When ZnCdS₂ (P3m1) is calculated with PBEsol, the unit cell volume is 87.70 Å³ and the number of formula units Z is 1. We ran PET-OMat-S (machine-learned potential) on SnGeSi (Cm) and found that its unit cell volume (12 atoms) is 316.2 Å³. When ordered Sc₀.₇₅In₀.₂₅N (Cmmm) is calculated with optB88-vdW, the unit cell volume is 191.1 Å³ and the number of atoms in the cell is 16. We ran PBEsol on TiVC2 (P4/mmm) and found that its unit cell volume (4 atoms) is 37.13 Å³.